DFT results

When Bi on β-Ga2O3(001) is calculated with r2SCAN with HSE06 band edges (remark: this method failed its lab check), the electron barrier is 1.16 eV and the hole barrier is 3.02 eV.
We ran r2SCAN+rVV10 with HSE06 band edges on Fm-3m LaSe(100) on R-3m KNdS2(10-14) (remark: this method failed a lab check: a barrier's change between two metals on one substrate; 4f levels left out) and found that its electron barrier is 0.307 eV and its hole barrier is 2.77 eV.
We ran r2SCAN+rVV10 with HSE06 band edges on Pb(111) on MgCO3(10−14) (calcite structure) and found that its electron barrier is 2.49 eV.
We ran r2SCAN+rVV10 with HSE06 band edges on cubic ZrN(100) on top of cubic Rb2SnCl6(100) (remark: this method failed a lab check: a barrier's change between two metals on one substrate) and found that its electron barrier is 0.665 eV and its hole barrier is 3.11 eV.
When cubic ScAs(100) on top of tetragonal Zn3P2(100), coincidence cell 2 is calculated with r2SCAN+rVV10 with HSE06 band edges (remark: this method failed a lab check: a barrier's change between two metals on one substrate), the electron barrier is 0.976 eV and the hole barrier is 0.195 eV.
We ran r2SCAN+rVV10 with HSE06 band edges on Fm-3m Co2MnSi(110) on Fm-3m K2Te(110) (remark: this method failed a lab check: a barrier's change between two metals on one substrate) and found that its electron barrier is 0.271 eV and its hole barrier is 2.51 eV.
We ran r2SCAN+rVV10 with HSE06 band edges on orthorhombic NiSi(011) on top of orthorhombic LaAsTe(001) (remark: this method failed a lab check: a barrier's change between two metals on one substrate) and found that its electron barrier is 0.0230 eV and its hole barrier is 0.432 eV.
When hexagonal Hf5Si3(10-10) on top of cubic NaCl(110) is calculated with r2SCAN+rVV10 with HSE06 band edges (remark: this method failed a lab check: a barrier's change between two metals on one substrate), the electron barrier is 1.27 eV and the hole barrier is 5.42 eV.